Task: estimate the r²SCAN+rVV10 result for K₂NiAs₂ (Cmcm) (evaluated at temperature T = 300 K).
Answer: median free path (heat carriers) 15 nm, median speed (heat carriers) 1.9 km/s and median lifetime (heat carriers) 7.3 ps